Computed values

crystal, symmetry, method, remark, result
YScO3, I4/mcm, DFT (r2SCAN), -, volume of the conventional unit cell 248.1 Å³; number of atoms in the cell 20
SC16 GaAs, -, GFN1-xTB (tight binding), -, conventional cell volume (Z = 8) 353.2 Å³; volume per atom 22.07 Å³
rhombohedral Ni3VHf2, R-3m, PET-OMat-S (machine-learned potential), -, "conventional cell volume (hexagonal axes, 18 atoms) 258.6 Å³"
Ta4NbWC3, P3m1, DFT-LDA, -, volume of the unit cell (9 atoms) 119.5 Å³
tetragonal PbSrBr2F2, P4mm, DFT (r2SCAN), -, unit-cell volume (6 atoms) 133.3 Å³
monoclinic V2GaInO8, C2/m, DFT (PBEsol), -, cell volume V 300.5 Å³; number of formula units Z 2
monoclinic BiRbSF2, C2/m, r2SCAN+rVV10, -, volume of the unit cell (20 atoms) 443.6 Å³; volume per atom 22.18 Å³
triclinic PdPtSe3S, P1, rev-vdW-DF2, doubtful: it relaxed to a cell whose proportions differ from the given one's by over 8%, unit-cell volume (Z = 2) 260.6 Å³
Li2CrCl4, C2/m, SevenNet-l3i5 (machine-learned potential), -, unit cell volume (Z = 2) 286.8 Å³
trigonal Mg7HgS6Se2, P3m1, DFT (PBEsol), -, unit-cell volume 380.3 Å³; number of formula units Z 1
rhombohedral HfZrO4, R-3m, DFT (PBEsol), -, unit cell volume (hexagonal axes) 193.4 Å³; number of formula units Z 3
hexagonal ZnCuLa2Si2, P-6m2, DFT (PBEsol), -, unit cell volume 127.6 Å³; number of formula units Z 1
tetragonal LiSr, P4/mmm, PET-OMAD-S (machine-learned potential), -, volume of the unit cell (Z = 1) 72.92 Å³
monoclinic Mo3V2Zr, P2/m, DFT (r2SCAN), -, unit-cell volume 94.22 Å³; number of atoms in the cell 6
KMgBi, P4/nmm, revTPSS, -, unit-cell volume (Z = 2) 204.4 Å³
orthorhombic PdCs2Te2, Immm, hybrid DFT (HSE06), -, cell volume V (Z = 2) 390.7 Å³